Q: What does r2SCAN, for the best-conducting or the mean polarisation give for LiMo6S8 (R-3, No. 148) (remark: above a zero of ε1 at 0.89 eV that is too damped to count)?
A: The energy of the lowest plasmon for the best-conducting or the mean polarisation is 22.26 eV.

Task: estimate the r2SCAN result for ordered K0.5Na0.5BO2 (R3, No. 146).
Answer: density 2.43 g/cm³ and cohesive energy 5.63 eV/atom

Q: What does r2SCAN+D3(BJ) give for a sheet of MoSTe (P63mc, No. 186) (2 layers thick)?
A: The cleavage energy is 0.7 J/m2.

Task: estimate the G0W0 from r2SCAN (with r2SCAN's spin-orbit coupling added) result for Rb2HfSe3 (C2/c).
Answer: calculated excess of the least direct gap over the band gap by G0W0 with spin-orbit coupling 0.00 eV

Q: What does PBEsol give for ordered Sn0.75Ge0.25S1.5Se0.5 (P1, No. 1) (remark: doubtful)?
A: The hole mass (harmonic mean over directions) is 0.618 m_e.

Task: estimate the PBEsol result for TlPbSe2 (P4/mmm).
Answer: energy of formation -0.4 eV/atom

Q: What does r2SCAN+U+rVV10 give for Na3Cr4F12 (R-3)?
A: The energy of formation is -2.9 eV/atom.

Q: What does PBEsol give for LiBe5H11 (C2221, No. 20)?
A: The energy of formation is -0.1 eV/atom.